Simulation summary

Sr4Ag2O (space group I4/mmm)
functional: r2SCAN
DOS at the Fermi level: 0.35 per eV per atom

Y3CuGeS7 (space group P63), Cu on Y's site, in the growth that favours it most
functional: r²SCAN with HSE06 band edges
formation energy for EF in the middle of the band gap: 1.33 eV

TlTmSe2 (space group R-3m), conduction electrons
functional: r²SCAN with spin–orbit coupling
Seebeck coefficient α for a doping density of 1e+18/cm³ at 900 K: -736 μV K⁻¹
Seebeck coefficient α for a doping density of 1e+19/cm³ at 900 K: -546 μV K⁻¹
Seebeck coefficient α for a doping density of 1e+20/cm³ at 900 K: -349 μV K⁻¹
Seebeck coefficient α for a doping density of 1e+21/cm³ at 900 K: -166 μV K⁻¹

La2CoCu (space group P4/mmm)
functional: r2SCAN
La 5d partial density of states at the Fermi level per eV per La atom: 0.86
La 4f partial density of states at the Fermi level per eV per La atom: 0.12
Co 3d partial density of states at the Fermi level per eV per Co atom: 0.35
Cu 3d partial density of states at the Fermi level per eV per Cu atom: 0.12

Pb(001) on MoC(10−10) (tungsten carbide structure)
functional: r²SCAN+rVV10
interfacial work of separation: 1.54 J m⁻²
min(W_sep, 2γ_metal): 0.933 J m⁻²
Young's contact angle: 0 degrees
interface spacing: 2.18 angstrom

CaY2ZrO6 (space group R3)
functional: r2SCAN
C15: 6.7 GPa

o-HfO2 (space group Pca21), Sr-F pair (SrHf–FO)
functional: PBE0
pairing energy (energy released on pairing) for (F_O–Sr_Hf)⁻¹ from F_O⁺¹ + Sr_Hf⁻²: 0.86 eV
pairing energy (energy released on pairing) for (F_O–Sr_Hf)⁻³ from F_O⁻¹ + Sr_Hf⁻²: 0.41 eV

alpha-Fe2O3 (space group R-3c)
functional: r²SCAN+U
energy above the convex hull: 0.0 meV per atom
ρ: 5.23 g/cm^3
experiment: density = 5.24 g/cm³ (α, mineral)